La2Si2O7 [C2/m]
functional: DFT-HSE06
calculated smallest direct gap: 6.30 eV

osmium boride Os2B3 [P63/mmc]
functional: DFT-r2SCAN
mass density: 14.35 g/cm³
atomization energy per atom: 7.24 eV atom⁻¹
electronic density of states at the Fermi level N(EF): 0.16 per eV per atom
experiment: density = 14.48 g/cm³ (hexagonal, theoretical density)

Co7Al8 [P4/m]
functional: BEEF-vdW
remark: the magnetic order is undecided
largest local moment: 0.30 Bohr magnetons
magnetic polarization J: 0.00 T
modulus of the electron spin polarization P(EF): 0.0 %
ferromagnetic stabilization energy relative to the lowest competing magnetic order: -3 meV per magnetic atom

gamma′-vanadium pentoxide [Pnma]
functional: DFT-HSE06
calculated band gap: 2.55 eV
experiment: V2O5 (Pmmn): band gap = 2.24 eV (single crystal, semiconducting state)

sodium lithium barium hydride NaLiBa2H6 [Fm-3m]
functional: DFT-r2SCAN
mass density: 3.71 g/cm³
energy relative to competing phases: 13 meV/atom
atomization energy per atom: 2.62 eV atom⁻¹

radium palladium phosphide RaPd2P [P4/nmm]
functional: r2SCAN+rVV10
volume: 23.7 Å^3/atom

BrMg2P [R3m]
functional: vdW-DF-cx
lowest zone-center optical phonon frequency (negative if imaginary): 53.04 cm-1

potassium iodate [P-421c]
functional: DFT-HSE06
calculated smallest direct gap: 4.12 eV
experiment: KIO3 (P1): optical gap = 4.02 eV (single crystal, 298 K, optical absorption edge)

AcTh2PS4 [P21/c]
functional: r2SCAN+rVV10
net magnetic moment μ: 0.00 μ_B/atom

Cl2OTh [P63/mmc]
functional: rev-vdW-DF2
mass density: 5.83 g/cm³

potassium cadmium tin sulfide K2CdSnS4 [C2]
functional: DFT-r2SCAN
mass density: 3.17 g/cm³
atomization energy per atom: 3.26 eV atom⁻¹
experiment: K2CdSnS4 (monoclinic): density = 3.209 g/cm³ (calculated from lattice parameters, X-ray)

tantalum beryllium carbide TaBe2C2 [P-3m1], spin polarization neglected
functional: DFT-PBE
mass density: 8.60 g/cm³
atomization energy per atom: 6.59 eV atom⁻¹
electronic density of states at the Fermi level N(EF): 0.20 per eV per atom

iron cobalt arsenide Fe3CoAs2 [P4mm]
functional: DFT-r2SCAN
volume: 13.8 Å^3/atom

silver indium fluoride AgInF4 [P21/c]
functional: DFT-r2SCAN
mass density: 5.64 g/cm³
atomization energy per atom: 3.72 eV atom⁻¹

antifluorite lithium sulfide [Fm-3m]
functional: rSCAN
calculated band gap: 3.84 eV

copper rhenium nitride CuReN2 [P63/mmc], temperature: 300
functional: Boltzmann equation in PET-MAD, on a structure that the potential relaxed and DFT didn't
average lattice thermal conductivity at 300 K from the Boltzmann transport equation with a machine-learned potential: 82.46 W/(m K)
maximum directional lattice thermal conductivity κ_lat at T = 300 K (BTE with MLIP force constants): 85.26 W/(m K)
Boltzmann-transport lattice thermal conductivity κl along the poorest-conducting direction at 300 K from a machine-learned force field: 76.84 W/(m K)
ratio of maximum to minimum directional lattice thermal conductivity at 300 K from the Boltzmann transport equation with a machine learning interatomic potential: 1.11
MLIP-BTE average κ_lat at 300 K with no isotope scattering: 87.61 W/(m K)
MLIP-predicted mean relative line width of the phonon modes at 300 K from the Peierls-Boltzmann equation: 0.4 %

manganese niobium oxide Mn2NbO6 [P42/mnm]
functional: DFT-r2SCAN
mass density: 5.35 g/cm³
atomization energy per atom: 5.68 eV atom⁻¹
electronic density of states at the Fermi level N(EF): 0.16 per eV per atom

titanium zirconium carbide Ti2ZrC3 [I4/mmm]
functional: LDA (VWN)
density of states N(E) averaged over approximately EF ± 0.2 eV: 0.143 states/eV per atom

silver(II) oxide [P42/mmc], wavelength: 633, thickness: 200
functional: DFT-PBEsol
lowest plasma energy ħω_p over all polarisations: 3.02 eV
middle principal plasma frequency normalised by the highest: 0.74
optical transmission window width above the lowest-energy plasmon: 0.35 eV
reflectance (633 nm): 15 %
LSPR quality factor −ε′/ε″ (λ = 633 nm): 0.00
CIE 1976 lightness (L*): 57

samarium aluminate [Pnma], (1 1 2) facet
functional: DFT-r2SCAN
surface energy per unit area: 1.63 J/m2

HfNa2O8PbSi2 [P-3m1]
functional: DFT-HSE06
calculated band gap: 5.38 eV

yttrium scandium bromide YScBr6 [R3]
functional: the Bethe-Salpeter equation (on r2SCAN's bands)
BSE-calculated electron–hole binding energy of the lowest-lying spin-singlet exciton: 1.375 eV
first bright exciton energy above S1: 0.000 meV
first bright exciton's total oscillator strength: 0.11 per nm³
ΔEST: 140.0 meV

ruthenium manganese germanide Ru2MnGe [Fm-3m]
functional: DFT-r2SCAN
root-mean-square Fermi speed ⟨v_F²⟩^(1/2): 3.71 10⁵ m/s

tungsten molybdenum nitride WMoN2 [Pmm2]
functional: PET-OMat-S (machine-learned potential)
lowest zone-center optical phonon frequency (negative if imaginary): 123.1 cm-1